Formula  Space group  System  Method  Result
VTi2SiC4  #156  -  vdW-DF-cx  density of states within about 0.2 eV of the Fermi level 0.346 states/eV per atom
CoNi4  #166  +2.4% uniaxial strain along [0001]  r2SCAN-L  density of states within about 0.2 eV of the Fermi level 1.208 states/eV per atom; spin polarisation near the Fermi level -74.37 %; largest spin moment on one atom 1.751 μB
VPd3Se4  P-43m  -  vdW-DF-cx  density of states within about 0.2 eV of the Fermi level 1.115 states/eV per atom
CaLa2PtO  #123  -  optB88-vdW  density of states within about 0.2 eV of the Fermi level 0.757 states/eV per atom
Ru3Ge  Fm-3m  -  DFT-r2SCAN  density of states within about 0.2 eV of the Fermi level 0.927 states/eV per atom; mean Fermi velocity 2.646 10⁵ m/s; spin polarisation near the Fermi level 25.35 %; largest spin moment on one atom 1.757 μB
RuAu3  P-6m2  -  WC  density of states within about 0.2 eV of the Fermi level 0.820 states/eV per atom; mean Fermi velocity 4.341 10⁵ m/s; spin polarisation near the Fermi level 15.54 %; largest spin moment on one atom 0.876 μB
CaPtP(11-20) surface  #187  16.1 Å film  v2-sregTM  density of states within about 0.2 eV of the Fermi level 0.496 states/eV per atom
PdNb2Se6  #12  -0.75% biaxial strain in the (100) plane  rev-vdW-DF2  density of states within about 0.2 eV of the Fermi level 0.535 states/eV per atom; energy relative to the unstrained cell 0.600 meV/atom; mean in-plane stress, positive in tension -0.537 GPa
InTiPt6  P4/mmm  on the lattice of CaTiPt6  DFT-PBEsol  density of states within about 0.2 eV of the Fermi level 0.547 states/eV per atom
Sb4SSe5  C2/m  -  DFT-PBEsol  density of states within about 0.2 eV of the Fermi level 0.158 states/eV per atom
Hf5C4N(100) surface  #87  10.9 Å film  DFT-r2SCAN  density of states within about 0.2 eV of the Fermi level 0.122 states/eV per atom
SrNiZnGa  R3m  -  revTPSS  density of states within about 0.2 eV of the Fermi level 0.558 states/eV per atom; mean Fermi velocity 4.466 10⁵ m/s